First-principles data

| Formula | Symmetry | Case | Functional | Coefficient of the T-linear term in the electronic heat capacity [mJ/(mol K²)] |
|---|---|---|---|---|
| tetragonal ZrRu4Si3 | P4/mmm | fixed ZrRu4Al3 cell | PBEsol+DMFT | 3.264 |